Calculated properties

At the r2SCAN level, Cs2Ba3Mo3Re2O20 [I-42d] shows a Wulff shape elongation of 1, a flatness of the crystal's equilibrium form of 3.76, a Wulff area ratio A_{hkl}/A_total for the dominant form of 62 %, a weighted surface energy γ̄ (Wulff shape) of 0.20 J/m^2 and a 5 nm particle formation energy of -2.418 eV per atom.

At the r2SCAN level, tetragonal ZrScN₂ [P4/mmm] shows a Wulff shape elongation of 1.04, a flatness of the crystal's equilibrium form of 1, a Wulff area ratio A_{hkl}/A_total for the dominant form of 68 %, a weighted surface energy γ̄ (Wulff shape) of 1.52 J/m^2, a 5 nm particle formation energy of -1.941 eV per atom and a sphericity (Wulff construction) of 0.81.

At the r2SCAN level, NiMn2S4 [Fd-3m] (remark: with most of the surface rearranged) shows a Wulff shape elongation of 1, a flatness of the crystal's equilibrium form of 1, a weighted surface energy γ̄ (Wulff shape) of 0.511 J/m^2 and a 5 nm particle formation energy of -0.744 eV per atom.

At the r2SCAN level, hexagonal Ga₂Fe₆B [P6̄2m] shows a Wulff shape elongation of 1.131, a flatness of the crystal's equilibrium form of 1, a Wulff area ratio A_{hkl}/A_total for the dominant form of 41 %, a weighted surface energy γ̄ (Wulff shape) of 1.97 J/m^2, a 5 nm particle formation energy of 0.037 eV per atom and a sphericity (Wulff construction) of 0.95.

At the r2SCAN level, monoclinic Ga₃Y₅ [C2/c] shows a Wulff shape elongation of 1.01, a flatness of the crystal's equilibrium form of 1.11, a Wulff area ratio A_{hkl}/A_total for the dominant form of 15 %, a weighted surface energy γ̄ (Wulff shape) of 1.20 J/m^2, a 5 nm particle formation energy of -0.352 eV per atom and a sphericity (Wulff construction) of 0.97.

At the r2SCAN level, MgZr4N5 [I4/m] shows a Wulff shape elongation of 1.01, a flatness of the crystal's equilibrium form of 1, a Wulff area ratio A_{hkl}/A_total for the dominant form of 67 %, a weighted surface energy γ̄ (Wulff shape) of 1.55 J/m^2, a 5 nm particle formation energy of -1.658 eV per atom and a sphericity (Wulff construction) of 0.81.

According to r²SCAN+rVV10, orthorhombic MgCaGeO₄ [Pnma] has a Wulff shape elongation of 1.01, a flatness of the crystal's equilibrium form of 1.24, a Wulff area ratio A_{hkl}/A_total for the dominant form of 33 %, a weighted surface energy γ̄ (Wulff shape) of 1.34 J/m^2, a 5 nm particle formation energy of -2.595 eV per atom and a sphericity (Wulff construction) of 0.928.

According to r²SCAN+rVV10, hexagonal Pb₃La₅ [P6₃/mcm] has a Wulff shape elongation of 1, a flatness of the crystal's equilibrium form of 1.12, a Wulff area ratio A_{hkl}/A_total for the dominant form of 34 %, a weighted surface energy γ̄ (Wulff shape) of 0.942 J/m^2, a 5 nm particle formation energy of -0.485 eV per atom and a sphericity (Wulff construction) of 0.96.

At the r²SCAN+rVV10 level, Y5As2Se [Pnma] shows a Wulff shape elongation of 1.07, a flatness of the crystal's equilibrium form of 1.1, a Wulff area ratio A_{hkl}/A_total for the dominant form of 37 %, a weighted surface energy γ̄ (Wulff shape) of 1.069 J/m^2, a 5 nm particle formation energy of -1.114 eV per atom and a sphericity (Wulff construction) of 0.94.

At the r2SCAN level, monoclinic ordered Hf₂.₅Zr₀.₅C₂ [C2/m] shows a Wulff shape elongation of 1.06, a flatness of the crystal's equilibrium form of 1.075, a Wulff area ratio A_{hkl}/A_total for the dominant form of 57 %, a weighted surface energy γ̄ (Wulff shape) of 1.85 J/m^2, a 5 nm particle formation energy of -0.596 eV per atom and a sphericity (Wulff construction) of 0.83.

According to r²SCAN+rVV10, orthorhombic In₃Tl₃Er₂ [Pmmm] has a Wulff shape elongation of 1.02, a flatness of the crystal's equilibrium form of 1, a weighted surface energy γ̄ (Wulff shape) of 0.89 J/m^2, a 5 nm particle formation energy of -0.216 eV per atom and a sphericity (Wulff construction) of 0.94.

According to r²SCAN+rVV10, tetragonal Cu₄Mg₈Ca [I4/mmm] has a Wulff shape elongation of 1, a flatness of the crystal's equilibrium form of 1.04, a Wulff area ratio A_{hkl}/A_total for the dominant form of 22 %, a weighted surface energy γ̄ (Wulff shape) of 1.058 J/m^2, a 5 nm particle formation energy of 0.094 eV per atom and a sphericity (Wulff construction) of 0.98.

According to r2SCAN, hexagonal Ni₂Ge [P6₃/mmc] has a Wulff shape elongation of 1.02, a flatness of the crystal's equilibrium form of 1, a Wulff area ratio A_{hkl}/A_total for the dominant form of 31 %, a weighted surface energy γ̄ (Wulff shape) of 1.53 J/m^2, a 5 nm particle formation energy of -0.092 eV per atom and a sphericity (Wulff construction) of 0.96.

At the r²SCAN+rVV10 level, tetragonal GaBa₅I₄ [I4/m] shows a Wulff shape elongation of 1.07, a flatness of the crystal's equilibrium form of 1, a Wulff area ratio A_{hkl}/A_total for the dominant form of 58 %, a weighted surface energy γ̄ (Wulff shape) of 0.35 J/m^2, a 5 nm particle formation energy of -1.286 eV per atom and a sphericity (Wulff construction) of 0.88.

According to r2SCAN, rhombohedral CoFe₆ [R3̄m] has a Wulff shape elongation of 1.01, a flatness of the crystal's equilibrium form of 1, a weighted surface energy γ̄ (Wulff shape) of 2.636 J/m^2, a 5 nm particle formation energy of 0.163 eV per atom and a sphericity (Wulff construction) of 0.98.

At the r2SCAN level, Hf3Ni4Ge4 [Immm] shows a Wulff shape elongation of 1.01, a flatness of the crystal's equilibrium form of 1.17, a Wulff area ratio A_{hkl}/A_total for the dominant form of 54.1 %, a weighted surface energy γ̄ (Wulff shape) of 1.78 J/m^2, a 5 nm particle formation energy of -0.476 eV per atom and a sphericity (Wulff construction) of 0.93.

According to r2SCAN, tetragonal Rh₄Mn [I4/m] has a Wulff shape elongation of 1, a flatness of the crystal's equilibrium form of 1.01, a weighted surface energy γ̄ (Wulff shape) of 2.17 J/m^2, a 5 nm particle formation energy of 0.067 eV per atom and a sphericity (Wulff construction) of 0.92.